Cr3Ba5O13 (space group No. 4)
functional: r2SCAN+U
elastic constant C46: 0.2 GPa

Rh3Li2B2 (space group No. 55)
functional: DFT (r2SCAN)
elastic constant C11: 256 GPa
elastic constant C12: 148 GPa
elastic constant C13: 115 GPa
elastic constant C22: 217 GPa
elastic constant C23: 75.7 GPa
elastic constant C33: 439 GPa

manganostibite (Mn7SbO12As)
functional: r2SCAN+U
elastic constant C11: 218 GPa
elastic constant C12: 89.3 GPa
elastic constant C13: 108 GPa
elastic constant C22: 227 GPa
elastic constant C23: 103 GPa
elastic constant C33: 173 GPa

TbK3Si2O7 (space group No. 193)
functional: DFT (r2SCAN)
elastic constant C11: 162 GPa
elastic constant C12: 66.9 GPa
elastic constant C13: 58.2 GPa
elastic constant C33: 173 GPa
elastic constant C44: 48.2 GPa

TiK3Cl6 (space group No. 14)
functional: r2SCAN+U+rVV10
elastic constant C11: 39.2 GPa
elastic constant C12: 18.0 GPa
elastic constant C13: 13.6 GPa
elastic constant C22: 33.7 GPa
elastic constant C23: 14.7 GPa
elastic constant C33: 36.0 GPa

VBaOF4 (space group No. 43)
functional: r2SCAN+U
elastic constant C44: 23.0 GPa
elastic constant C55: 21.7 GPa
elastic constant C66: 18.8 GPa

GaHg2AgS4 (space group No. 121)
functional: DFT (r2SCAN)
elastic constant C11: 77.9 GPa
elastic constant C12: 57.1 GPa
elastic constant C13: 56.2 GPa
elastic constant C33: 72.5 GPa
elastic constant C44: 22.8 GPa
elastic constant C66: 26.5 GPa

Al2V3N (space group No. 213)
functional: DFT (r2SCAN)
elastic constant C11: 369 GPa
elastic constant C12: 127 GPa
elastic constant C44: 141 GPa

Ba4Ti11O26 (space group P1)
functional: DFT (r2SCAN)
elastic constant C44: 46.3 GPa
elastic constant C55: 77.8 GPa
elastic constant C66: 73.7 GPa
elastic constant C14: -9.1 GPa
elastic constant C15: -1.6 GPa
elastic constant C16: 3.3 GPa

ZnV (space group No. 67)
functional: DFT (r2SCAN)
elastic constant C44: 38.0 GPa
elastic constant C55: 109 GPa
elastic constant C66: 87.6 GPa

AlPO4-31 (space group R-3)
functional: DFT (r2SCAN)
elastic constant C15: -4.9 GPa

CoBi4S7 (space group No. 12)
functional: DFT (r2SCAN)
elastic constant C46: -1.0 GPa